Simulation summary

According to DFT-r2SCAN, a (114)-oriented Mo1 Pt1 Ta6 surface (I4/mmm) (outermost layer Mo1 Pt1 Ta6, subsurface Mo1 Pt1 Ta6) has a change in distance of the outermost Mo atoms from the slab midplane on relaxation of -0.15 angstrom and a change in distance of the outermost Pt atoms from the slab midplane on relaxation of -0.18 angstrom.
At the r2SCAN+rVV10 level, C17H11NO (Pc) shows a main component Vzz of the EFG tensor at O of 14.6 ×10²¹ V/m², an EFG asymmetry parameter η at the O site of 0.35, an O quadrupolar coupling magnitude of 9.03 MHz, a highest-frequency O NQR line of 2.65 MHz, a main component Vzz of the EFG tensor at N of -7.74 ×10²¹ V/m² and an EFG asymmetry parameter η at the N site of 0.09.
At the DFT-r2SCAN level, the (100) surface of SrTm2S4 (Pnma) (ending in Sr over S) (remark: 4f levels left out) shows a scalar surface stress ½ Tr f (positive if tensile) of -0.3 N/m.
At the DFT-r2SCAN level, the Mössbauer hyperfine parameters of 193Ir in Ag3 F8 Ir1 (C2) shows an average Mössbauer isomer shift (IS) referenced to iridium metal of -1.42 mm/s.
According to DFT-HSE06, TiAl2 (Cmmm) has a lowest zone-center optical phonon frequency (negative if imaginary) of 226.7 cm^-1.
According to HSEsol, Se1 Te2 (R3m) has a theoretical minimum direct band gap of 0.942 eV and a hole effective mass (harmonic mean over directions) of 0.319 m_0.
According to DFT-r2SCAN, Pt4 V1 Zn3 (P4/mmm) has an ωp of 4.20 eV, a Fermi velocity vF (rms) of 5.29 ×10⁵ m/s, a ρλ of 16.3 ×10⁻¹⁶ Ω m², a minimum plasma frequency of 3.75 eV, a plasma frequency along the direction where it is highest of 4.40 eV and a resistivity scaling figure of merit ρλ for the best axis of 14.9 ×10⁻¹⁶ Ω m².
In the lab, NiAl (CsCl structure, Pm-3m) shows a band gap of 0 eV (metallic, no gap). According to DFT-r2SCAN, NiAl (Pmmn) has a theoretical energy band gap of 0.0 eV.
At the PET-OMat-S (machine-learned potential) level, Pd1 S2 Ti1 (P-6m2) shows a bulk modulus K of 80 GPa.
At the DFT-r2SCAN level, Al1 Bi1 O3 (C2/m) (+1% (001) biaxial strain) shows a photon energy at which the absorption coefficient reaches 10 μm⁻¹ of 3.753 eV, an optical reflectance for 589 nm light of 16.33 %, a real part of the complex refractive index at 589 nm of 2.356, an imaginary part of the refractive index at 589 nm of 0.000, a real part of the complex refractive index at 193 nm of 2.027 and an imaginary part of the refractive index at 193 nm of 1.377.
According to DFT-r2SCAN, Br6 K2 Lu1 Rb1 (R3) has a lowest zone-center optical phonon frequency (negative if imaginary) of 37.76 cm^-1, a ⟨ε∞⟩ of 2.572, a n∞ (orientational average) of 1.604 and a signed birefringence (nε − nω) of -0.002.
According to r2SCAN+U, Cu1 Mn1 O3 (Imm2) has a magnetic moment per atom of 0.4 μB per atom.